DFT results

| Formula | Space group | Theory | Result |
|---|---|---|---|
| 2H-ScCuO2 | P63/mmc | DFT (LDA) | volume of the conventional unit cell (8 atoms) 97.66 Å³ |
| CoSe2 | Pbca | DFT-r2SCAN | volume of the conventional unit cell 413.0 Å³; number of formula units Z 8 |
| LaHfFe2 | P2/m | DFT-r2SCAN | volume of the conventional unit cell (16 atoms) 326.2 Å³ |
| selenium(IV) fluoride | P212121 | PBE+D3(BJ) | volume of the conventional unit cell 320.8 Å³; number of atoms in the cell 20 |